Computed values

Within PET-OMat-S (machine-learned potential), Ti3Mn [Immm] is found to have a lowest optical phonon frequency at Γ (imaginary shown as negative) of 107.7 cm-1.
Within GGA-PBEsol, HgZnSeS [Cc] (-2.4% uniaxial strain along [010]) is found to have a lowest optical phonon frequency at Γ (imaginary shown as negative) of 32.16 cm-1.
L12 trinickel aluminide (uniaxially strained by -1% along [001]) was studied in vdW-DF2, where its lowest optical phonon frequency at Γ (imaginary shown as negative) equals 169.3 cm-1.
Within r2SCAN+D3(BJ)-ATM, Br4 Cs3 Fr1 [Cmmm] ((010) in-plane biaxial strain of -0.75%) is found to have a lowest optical phonon frequency at Γ (imaginary shown as negative) of 20.09 cm-1, an average ε_∞ of 2.514 and a direction-averaged n(0) of 1.585.
Al3 Ge3 Nb2 Ni4 [I4/mmm] (under 5 GPa pressure) was studied in r²SCAN, where its lowest optical phonon frequency at Γ (imaginary shown as negative) equals 93.57 cm-1.
Ag2 Cu1 S4 Sn1 [I-4] was studied in GGA-PBEsol, where its lowest optical phonon frequency at Γ (imaginary shown as negative) equals 45.69 cm-1, its ρ_ab (phonon-limited, 300 K) equals 47.05 micro-ohm cm, its ρ_c (phonon-limited, 300 K) equals 48.12 micro-ohm cm, its electron-phonon interaction constant lambda equals 0.304 and its electron mean free path λ (300 K) equals 5.677 nm.
Within r²SCAN, Cu2 Gd1 O2 Sc1 Te2 [P4mm] is found to have a lowest optical phonon frequency at Γ (imaginary shown as negative) of 42.47 cm-1.
Within PET-MAD-S 1.6 (machine-learned potential), Cs1 F6 Hg1 Li1 [P3m1] is found to have a lowest optical phonon frequency at Γ (imaginary shown as negative) of -40.77 cm-1.